DFT results

CaYbAsBr (No. 160)
functional: r²SCAN+rVV10
volume: 26.8 Å³/atom

DyAl2PBr6 (P2/c)
functional: r²SCAN+rVV10
volume: 35.5 Å³/atom